## Ti3Nb13 (Amm2), substitutional Hf impurity at the Nb site (site 2 of 7), doped with 3.85% hafnium
r2SCAN meta-GGA results
lattice constant a: 6.623 Å
lattice constant b: 9.292 Å
lattice constant c: 9.350 Å
mean distance from the doped site to its 8 nearest neighbours: 2.934 Å
change in volume per atom: 0.831 %